## LaY3N4 (Cmmm)
PET-OMAD-S (machine-learned potential) results
cell volume V (16 atoms): 244.2 Å³

## Pb3P4O13 (P-1)
HSE results
cell volume V: 569.2 Å³
number of formula units Z: 2
volume per atom: 14.23 Å³

## magnesium orthogermanate (Fd-3m, cubic)
GGA-PBEsol results
cell volume V (Z = 8): 563.7 Å³

## lithium manganese(III) oxide (P2_1/m, monoclinic)
r²SCAN+U+rVV10 results
cell volume V: 145.6 Å³
number of atoms in the cell: 16

## ordered InSiTe1.5S1.5 (Cm, monoclinic)
r²SCAN+D3(BJ) results
cell volume V: 532.3 Å³
number of atoms in the cell: 20
volume per atom: 26.61 Å³

## HfZrSe4 (P-4m2, tetragonal)
GGA-PBE results
cell volume V: 144.5 Å³
number of formula units Z: 1
volume per atom: 24.08 Å³

## Ga2Al3As5 (Cm, monoclinic)
DFT-LDA results
cell volume V: 445.7 Å³
number of formula units Z: 2
volume per atom: 22.28 Å³

## Nb11W (Cmmm, orthorhombic)
HSE results
cell volume V: 422.8 Å³
number of atoms in the cell: 24

## AlInO3 (R-3c)
GGA-PBEsol results
cell volume V (hexagonal axes, Z = 6): 298.7 Å³

## SrMg3S4 (P4/mmm, tetragonal)
PET-OMAD-S (machine-learned potential) results
cell volume V (8 atoms): 160.9 Å³

## Ge2WSe7 (P1, triclinic)
r²SCAN+rVV10 results
cell volume V: 1041 Å³
number of formula units Z: 4

## RbKO (F-43m, cubic)
GGA-PBEsol results
cell volume V (Z = 4): 279.0 Å³

## mercury gallium selenide (C2, monoclinic)
GGA-PBEsol results
cell volume V (Z = 2): 355.0 Å³

## Li2Zn5RuMo16O56 (P1, triclinic)
r²SCAN results
cell volume V (80 atoms): 1438 Å³

## ScHf4NbTc2O (P4/mmm, tetragonal)
r²SCAN results
cell volume V (Z = 1): 156.0 Å³

## In2Hf5N3 (R-3m, rhombohedral)
r²SCAN results
cell volume V (hexagonal axes, Z = 3): 470.1 Å³

## antimony tetroxide (Fd-3m, cubic)
r²SCAN+rVV10 results
cell volume V: 829.9 Å³
number of atoms in the cell: 48

## NaSrAs (P-62m)
r²SCAN results
cell volume V (Z = 3): 243.5 Å³

## Hf2Bi3Sb3 (Cm, monoclinic)
r²SCAN results
cell volume V (16 atoms): 423.3 Å³

## wurtzite CdTe (P63mc)
WC results
cell volume V (4 atoms): 135.8 Å³
volume per atom: 33.94 Å³

## TaNiGe2 (P4/mmm, tetragonal)
HISS results
cell volume V (Z = 1): 57.17 Å³

## CaSrSb (I4/mmm, tetragonal)
DFT-LDA results
cell volume V (Z = 4): 379.0 Å³

## KRbAsOF5 (Imm2, orthorhombic)
DFT-LDA results
cell volume V: 272.1 Å³
number of atoms in the cell: 18
volume per atom: 15.12 Å³

## LaHS (P6_3/mmc, hexagonal)
HSEsol results
cell volume V: 104.7 Å³
number of formula units Z: 2